Calculated properties

PH2Cl (space group Pnma, no. 62); r2SCAN+D4; calculated density 1.63 g/cm3; formation energy with respect to competing phases 110 meV per atom
W2MoS (space group P4/nmm, no. 129); r2SCAN+rVV10; calculated density 12.70 g/cm3; formation energy with respect to competing phases 218 meV per atom; cohesive energy per atom 6.62 eV atom⁻¹; total DOS at the Fermi energy 0.50 per eV per atom
KCl3 (space group Pnma, no. 62); r2SCAN+rVV10; calculated density 2.29 g/cm3; formation energy with respect to competing phases -34 meV per atom; cohesive energy per atom 2.50 eV atom⁻¹
P2I3Cl11 (space group Cm, no. 8); r2SCAN+D4; calculated density 2.44 g/cm3
Sr2CrMn2As2O2 (space group I4/mmm); r²SCAN; calculated density 5.43 g/cm3; formation energy with respect to competing phases -44 meV per atom; cohesive energy per atom 4.46 eV atom⁻¹
Mn3MoO6 (space group R-3m); r2SCAN+U; calculated density 3.75 g/cm3; formation energy with respect to competing phases 259 meV per atom
Re2FeB (space group Cmcm, no. 63); r²SCAN; calculated density 15.63 g/cm3; formation energy with respect to competing phases 77 meV per atom; cohesive energy per atom 6.62 eV atom⁻¹; total DOS at the Fermi energy 0.39 per eV per atom
RuOsB2 (space group P-3m1, no. 164); r²SCAN; calculated density 12.74 g/cm3; formation energy with respect to competing phases 62 meV per atom; cohesive energy per atom 6.92 eV atom⁻¹; total DOS at the Fermi energy 0.51 per eV per atom